DFT results

Crystal & Space group & Theory & Result \\
\hline
Li$_{3}$At$_{2}$Cl & Imm2 & r²SCAN+rVV10 & m*$_{h}$,a 0.37 m0; hole mass parallel to the c-axis 2.7 m0; m*$_{h}$,b 4.6 m0 \\
Ca$_{10}$As$_{6}$O$_{24}$Se & P$\bar{3}$ & r²SCAN & hole effective mass in the ab plane 16 m0; hole mass parallel to the c-axis 30 m0 \\
CaV$_{2}$O$_{10}$P$_{2}$ & Fdd2 & r²SCAN+U & hole mass parallel to the c-axis 4.0 m0; m*$_{h}$,b 9.1 m0; m*$_{h}$,a 14 m0 \\
ordered Hg$_{0.5}$Cd$_{0.5}$Se & Pmn2$_{1}$ & r²SCAN+rVV10 & m*$_{h}$,a 0.44 m0; hole mass parallel to the c-axis 0.74 m0; m*$_{h}$,b 1.2 m0 \\
Na2Ca3NpO6 & C2/m & r²SCAN & hole effective mass along [101] 15 m0 \\
Ca7Cu17O24 & Pm & r²SCAN & m*$_{h}$,b 0.42 m0; effective mass of holes at 5° to the ab-plane normal 13 m0; effective mass of holes at 5° to the a-axis 38 m0 \\
cesium calcium copper chloride (Cs$_{2}$CaCu$_{2}$Cl$_{6}$) & C2/m & r²SCAN+rVV10 & m*$_{h}$,b 4.1 m0; m*$_{h}$,a 6.0 m0; hole effective mass m$_{h}$* normal to the (001) plane 29 m0 \\
Tl$_{2}$LiAsBr$_{6}$ & R$\bar{3}$ & r²SCAN+rVV10 & hole effective mass in the ab plane 1.9 m0; hole mass parallel to the c-axis 2.7 m0 \\
ordered Cs$_{1.5}$K$_{0.5}$ReO$_{4}$ & C2/m & r²SCAN & m*$_{h}$,b 5.6 m0 \\
magnesium vanadium bromide (Mg$_{2}$VBr$_{6}$) & C2/m & r²SCAN+U+rVV10 & m*$_{h}$,b 4.8 m0 \\
InCs$_{4}$SbCl$_{12}$ & P4/mmm & r²SCAN+rVV10 & hole effective mass in the ab plane 1.7 m0 \\
sodium strontium lanthanum hydride (NaSrLaH$_{6}$) & P3 & r²SCAN & hole effective mass in the ab plane 14 m0; hole mass parallel to the c-axis 0.95 m0 \\
C$_{6}$H$_{4}$KN$_{3}$O$_{3}$S & P2$_{1}$2$_{1}$2$_{1}$ & r²SCAN+rVV10 & hole mass parallel to the c-axis 6.4 m0; m*$_{h}$,a 7.5 m0; m*$_{h}$,b 43 m0 \\
strontium borohydride (Sr(BH$_{4}$)$_{2}$) & Pbcn & r²SCAN & hole mass parallel to the c-axis 1.8 m0; m*$_{h}$,b 1.8 m0; m*$_{h}$,a 2.0 m0 \\
K4Ba2GeP4 & Cc & r²SCAN+rVV10 & hole effective mass at 20° from [101] 1.7 m0; hole effective mass at 5° from [10$\bar{1}$] 4.2 m0; m*$_{h}$,b 4.6 m0 \\
barium rhenium oxide (Ba$_{16}$Re$_{6}$O$_{37}$) & C2/m & r²SCAN & m*$_{h}$,b 0.53 m0 \\
rubidium bismuth zirconium sulfide (Rb$_{3}$Bi$_{3}$ZrS$_{8}$) & R$\bar{3}$m & r²SCAN+rVV10 & hole effective mass in the ab plane 0.70 m0; hole mass parallel to the c-axis 4.8 m0 \\
Li2Co(CO3)2·4H2O & C2/c & r²SCAN+U+rVV10 & m*$_{h}$,a 10 m0; m*$_{h}$,b 15 m0 \\
MnGe(BO3)2 & R-3 & r²SCAN+U & hole effective mass in the ab plane 6.0 m0; hole mass parallel to the c-axis 8.9 m0 \\
C$_{2}$H$_{10}$Cl$_{4}$CuN$_{2}$ & P2$_{1}$/c & r²SCAN+rVV10 & hole mass parallel to the c-axis 1.1 m0; m*$_{h}$,b 1.1 m0 \\
Cs2LiScBr6 & R-3m & r²SCAN+rVV10 & hole effective mass in the ab plane 2.0 m0; hole mass parallel to the c-axis 4.7 m0 \\
cesium barium beryllium fluoride (Cs$_{2}$BaBe$_{2}$F$_{8}$) & R$\bar{3}$m & r²SCAN & hole effective mass in the ab plane 43 m0 \\
silicon diselenide (SiSe$_{2}$) & P$\bar{4}$m2 & r²SCAN+rVV10 & hole effective mass in the ab plane 0.53 m0 \\
calcium iridium nitride (Ca$_{7}$IrN$_{6}$) & Ibam & r²SCAN & m*$_{h}$,a 1.4 m0; m*$_{h}$,b 7.6 m0; hole mass parallel to the c-axis 37 m0 \\